First-principles data

We ran r2SCAN+rVV10 on magnesium oxide (100)/CaO2H2(0001) and found that its W_sep is 0.741 J m-2, its d_min (film–substrate) is 1.57 Å and its interface dipole potential step ΔV is 1.16 eV.
When Mg3MoO6 [R3] is calculated with r2SCAN, the powder d_eff is 3.03 pm/V, the max. d_SHG (all polarizations parallel) is 6.30 pm/V and the Miller δ is 0.088 pm/V.
We ran r2SCAN+U+rVV10 on Mn2VI6 [C2/m] and found that its hole effective mass along b is 0.57 m_e and its effective hole mass 22° away from the [101] direction is 1.9 m_e.
We ran r2SCAN on ZnGe(SO4)3 [R3c] and found that its max. EO coefficient rij is 0.62 pm/V, its maximum n³r is 2.76 pm/V and its largest n³r divided by the dielectric constant along the field is 0.37 pm/V.
When InGaSb2(112) [zincblende (110)]/indium arsenide (110), coincidence cell 2 is calculated with r2SCAN+rVV10, the W_sep is 1.29 J m-2, the closest approach of atoms across the junction is 2.47 Å and the interfacial dipole shift is -0.08 eV.
When La3Zn4Sn2 [C2/m] is calculated with r2SCAN, the electronic density of states near the Fermi level (within about 0.2 eV) is 0.489 states/eV per atom.
When N on O's site in amorphous SiO2 (mean over sites, Fermi level at the valence band's top, against N2 molecules and O2 molecules) is calculated with r2SCAN (remark: the same calculation in HSE06 failed its lab check; a learned potential made the glass), the formation energy E^f[X^q] at q = +1 is 4.95 eV, the formation energy E^f[X^q] at q = 0 is 5.29 eV and the formation energy E^f[X^q] at q = -1 is 8.27 eV.
We ran HSE06 on K2Pa2PuSe6 [C2/m] and found that its calculated Eg (direct) is 0.53 eV.